Simulation summary

Th2Se5 (space group Pbcn) by r2SCAN meta-GGA -> conventional cell volume 692.2 Å³, number of formula units Z 4, volume per atom 24.72 Å³
C₃GeMo₂Ti₂ (space group P6₃/mmc) by r2SCAN meta-GGA -> unit-cell volume (16 atoms) 183.7 Å³